Simulation summary

Crystal  Space group  Method  Result
CaAgCu4  I-4m2  SevenNet-0 (machine-learned potential)  unit cell volume 184.6 Å³; number of atoms in the cell 12; volume per atom 15.38 Å³
Al13Ni3Ta8  R-3m  DFT (r2SCAN)  unit cell volume (hexagonal axes, 72 atoms) 1067 Å³
SrLiN  P4_2/mmc  DFT (r2SCAN)  unit cell volume (6 atoms) 108.5 Å³
Li2TiO3  C2/c  DFT (PBE)  unit cell volume 212.9 Å³; number of atoms in the cell 24